Ca3Pb in Pm-3m, no. 221
functional: PBE
unit cell volume (Z = 1): 131.1 Å³
volume per atom: 32.76 Å³

Ba4AsBiO in I4mm, no. 107
functional: PBEsol
unit cell volume (Z = 2): 480.4 Å³
volume per atom: 34.31 Å³

Zr3S2Se4 in C2/m, no. 12
functional: r²SCAN+D3(BJ)-ATM
unit cell volume: 449.2 Å³
number of atoms in the cell: 18
volume per atom: 24.96 Å³

C6H13ClN2 in Cmc2_1, no. 36
functional: rVV10
unit cell volume (Z = 4): 708.6 Å³
volume per atom: 8.052 Å³